DFT results

crystal & space group & system & theory & remark & result \\
\hline
Ta2BaO6 & P-31m, trigonal & Ti substitutional on Ta (Ti_Ta) & r2SCAN with HSE06 band edges & further charges may be stable & (2−/−) level relative to the valence band maximum 5.39 eV; (2−/−) level's depth below the conduction band minimum 0.54 eV \\
monoclinic Cu2SnS3(010) deposited on cubic AlP(110) & - & - & r2SCAN+rVV10 & - & work of separation 1.92 J/m^2; shortest interatomic distance across the interface 2.25 Å; interface dipole (ID) 0.33 eV \\
amorphous Ge20S40Se40 & - & - & r2SCAN with HSE06's shift & a learned potential made the glass & refractive index at 1550 nm 2.218 \\
tetragonal LaOCl(001) deposited on layered antiperovskite Na4OI2(001) & - & - & r2SCAN+rVV10 & - & work of separation 0.166 J/m^2; shortest interatomic distance across the interface 3.28 Å; interface dipole (ID) 0.171 eV \\
ZnMn3P4O14 & P21/c, monoclinic & - & r2SCAN+U & - & Pugh's ductility index (B/G) 2.21; longitudinal wave speed cL 6.16 km/s; shear wave velocity 3.27 km/s; mean sound velocity vm 3.65 km/s; Debye temperature θD 485 K; minimum lattice thermal conductivity 1.4 W/(m·K) \\
In3ZnSr2 & Pmm2, orthorhombic & - & r2SCAN meta-GGA & - & interband contribution to ε2 at 0.5 eV 25; interband contribution to ε2 at 0.75 eV 16; interband contribution to ε2 at 1 eV 10; interband contribution to ε2 at 1.25 eV 18; interband contribution to ε2 at 1.5 eV 23; interband contribution to ε2 at 2 eV 16 \\
Ag2CsCl3 & Immm, orthorhombic & - & DFT-LDA & - & formation energy from the elements -1.09 eV/atom \\
cubic YB6(110) deposited on orthorhombic BiTi8O7(010) & - & - & r2SCAN+rVV10 & - & work of separation 2.31 J/m^2; shortest interatomic distance across the interface 2.20 Å; ΔΦ (YB6 relative to BiTi8O7) 2.51 eV \\
AlGa3Zn2 & P21/m, monoclinic & - & r2SCAN meta-GGA & - & formation energy from the elements 0.07 eV/atom \\
Ga7InN8 & Cm, monoclinic & In monovacancy (V_In) & HSE06 hybrid DFT & - & (−/0) level relative to the valence band maximum 1.57 eV; (−/0) level's depth below the conduction band minimum 1.12 eV; (2−/−) level relative to the valence band maximum 1.94 eV; (2−/−) level's depth below the conduction band minimum 0.75 eV; (3−/2−) level relative to the valence band maximum 2.47 eV; (3−/2−) level's depth below the conduction band minimum 0.22 eV \\
In2Ag7Sr3 & R-3m, rhombohedral & - & r2SCAN meta-GGA & - & 450 nm reflectance 70 %; 550 nm reflectance 74 %; 633 nm reflectance 77 %; 650 nm reflectance 77 % \\
TcWTi & Cmcm, orthorhombic & - & r2SCAN meta-GGA & - & 3d-projected local density of states at the Fermi level per eV per titanium atom 0.32; 5d-projected local density of states at the Fermi level per eV per tungsten atom 0.31; 4d-projected local density of states at the Fermi level per eV per technetium atom 0.28 \\